Simulation summary

Within r2SCAN+U, SrFe2(PO4)2 [P2_1/c, no. 14] is found to have a bulk modulus B of 83 GPa.

Nb4Ga2C [Fd-3m, no. 227] was studied in r²SCAN, where its bulk modulus B equals 205 GPa.